r2SCAN+rVV10 predicts that cubic HfPtCuIn (#216) has a density of electronic states g(E) within roughly 0.2 eV on either side of the Fermi level of 0.334 states/eV per atom and an average v<sub>F</sub> of 4.890 10⁵ m/s. r2SCAN and r2SCAN+rVV10 predicts that tetragonal Mg<sub>3</sub>CdTe<sub>4</sub> (#115) has an electronic dielectric constant of 5.48, an ionic dielectric constant of 2.40, a n of 2.34, a double refraction of 0.015, a normal-incidence reflectivity from ε<sub>∞</sub> of 0.161 and an electronic part of the polarisability (α<sub>el</sub>) of 38.5 Å³ per formula unit. r2SCAN+rVV10 predicts that triclinic GaSe<sub>2</sub> (#2) has a modulus of elasticity in shear of 12.4 GPa, a modulus of elasticity in tension of 31.4 GPa, a Poisson's ratio (μ) of 0.26, a density of 4.93 g/cm3, a K of 17.1 GPa and a universal anisotropic index of 6.1. DFT-HSE06 predicts that the V<sub>Ga</sub>-Zn<sub>Ga</sub> associate in monoclinic IGZO (#10) (long-range-ordered alloy) (remark: Zn_Ga–v_Ga(-4) may not be converged) has a spin magnetic moment in the -4 charge state of 0 μB. DFT-r2SCAN predicts that orthorhombic Sc<sub>13</sub>Hf<sub>3</sub> (#38) has an electronic DOS at the Fermi energy of 0.81 per eV per atom. r2SCAN+rVV10 predicts that orthorhombic Sr<sub>3</sub>Pd<sub>2</sub>Bi<sub>3</sub> (#63) has an interband ε<sub>2</sub> at 0.5 eV of 21, an interband ε<sub>2</sub> at 0.75 eV of 16, an interband ε<sub>2</sub> at 1 eV of 14, an interband ε<sub>2</sub> at 1.25 eV of 13, an interband ε<sub>2</sub> at 1.5 eV of 14 and an interband ε<sub>2</sub> at 2 eV of 12. HSE06 + spin-orbit coupling predicts that orthorhombic CuSi<sub>2</sub>P<sub>3</sub> (#44) has a smallest principal electron effective mass of 0.15 m0, a largest eigenvalue of the electron effective-mass tensor of 3.3 m0, an electron density-of-states effective mass of 0.82 m0, an effective conduction band density of states (300 K) of 1.9e+19 per cm³, a valence-band hole effective mass of 0.49 m0 and an effective mass of holes m<sub>h</sub> along the lowest-mass direction of 0.21 m0. DFT-r2SCAN gives orthorhombic CaPtAl<sub>4</sub> (#63) a dip position in the reflection spectrum of 500 nm and a reflectance at the dip of 56 %.